Simulation summary

1. CuGaTeSe (space group Cc), V_{Te}, Δμ at the growth limit of lowest defect ΔHf: r2SCAN+rVV10 with HSE06 band edges (remark: further charges may be stable) formation energy (charge +2, Fermi level at VBM) 2.10 eV, formation energy (charge +1, Fermi level at VBM) 2.84 eV, formation energy (charge 0, Fermi level at VBM) 2.15 eV, formation energy (charge -1, Fermi level at VBM) 3.10 eV, formation energy (charge -2, Fermi level at VBM) 3.92 eV, formation energy (charge -3, Fermi level at VBM) 5.73 eV
2. MnTa4Se8 (space group F-43m): r²SCAN Mn-projected spin moment magnitude from a calculation with spin-orbit coupling 4.19 μ_B
3. Mg2ScSbO6 (space group R3): r²SCAN mean atomic volume 11.0 Å3/atom
4. BaLu6Ge7O24 (space group P21/m): r²SCAN frequency of the highest polar LO mode 964 cm^-1
5. CsTlMnBr4 (space group P21/m): r2SCAN+U+rVV10 effective mass of electrons at an angle of 2° to the crystallographic a axis 0.71 m_0, electron effective mass along b 0.78 m_0, electron m* at 2° relative to the a–b plane normal 6.0 m_0
6. ScZrIn (space group I4mm): r²SCAN ΔHf -0.36 eV atom⁻¹
7. MgAg2Ga (space group P4/mmm): r²SCAN interband contribution to ε2 at 3 eV 11, interband contribution to ε2 at 5 eV 2.5
8. Rb2LiVO4 (space group Cmc21): r²SCAN CBM effective mass 9.30 m_0
9. LaRu2Ge2 (space group I4/mmm): GGA-PBEsol net magnetic moment μ 0.00 μB per atom
10. LiP4N7 (space group Pmn21): r²SCAN calculated smallest direct gap 4.93 eV
11. film of platinum monogermanide (001) on zinc orthostannate (011) [spinel (111)]: r2SCAN+rVV10 with HSE06 band edges (remark: this method failed a lab check: a barrier's change between two metals on one substrate) Schottky barrier to the conduction band 0.569 eV, Schottky barrier to the valence band 2.25 eV
12. CdGa2I6 (space group R3): r2SCAN+rVV10 valence-band hole effective mass within the ab plane 1.5 m_0, hole effective mass along [001] 1.2 m_0
13. SrMg2F6 (space group P-31m): HSE06+BSE binding energy of the lowest zero-momentum exciton 1.728 eV, energy of the first bright exciton 7.690 eV, n at 589 nm including e–h interaction 1.452
14. RbLiZrF6 (space group P312): LDA (remark: doubtful: it includes the strain energy of another functional's geometry) ΔHf -3.58 eV atom⁻¹
15. CsLiS (space group P-6m2): r²SCAN a 4.254 angstrom, c lattice constant 5.291 angstrom, theoretical density 3.442 g/cm3, average nearest-neighbor distance ⟨dNN⟩ 2.841 angstrom
16. BaHf4Se8 (space group R-3m): r2SCAN+rVV10 unscreened intraband plasma energy 2.88 eV, minimum unscreened plasma energy over polarizations 0.72 eV, lowest bulk plasmon energy 1.33 eV, transparency bandwidth above the plasmon resonance 0.69 eV, solar absorptance of an opaque sample 66 %, luminous transmittance of a 10 nm thick film 57 %